When RbBeTiF₇ in P3 is calculated with r2SCAN+U, the magnetic moment is 0.00 μB/formula unit.
When Mn₂Co₂GeSi in P4mm is calculated with DFT (r2SCAN), the net moment m per formula unit is 0.00 μ_B.
When Sr₂₃Si₈XeO₄₀ in P4 is calculated with DFT (r2SCAN), the total magnetic moment per formula unit is 0.00 μB.
When MnTaF₆ in P4₂/mcm is calculated with DFT (r2SCAN) (remark: another spin order may be lower), the net moment is 4.0 μB/formula unit.
We ran DFT (r2SCAN) on Ba2LaFe3O9 in P-3m1 and found that its total spin moment is 0.00 μB per formula unit.
When Pt₄CoZn₃ in Fmmm is calculated with DFT (PBEsol) (remark: doubtful: it relaxed to a cell whose proportions differ from the given one's by over 8%; another spin order may be lower), the net moment is 2.16 μB/formula unit.
We ran DFT (r2SCAN) on yavapaiite-type BaGe(PO₄)₂ in C2/m and found that its total spin moment is 0.00 μB/formula unit.
When MgCo₄Zn₃ in P4/mmm is calculated with rVV10 (remark: another spin order may be lower), the magnetic moment is 4.84 μB per formula unit.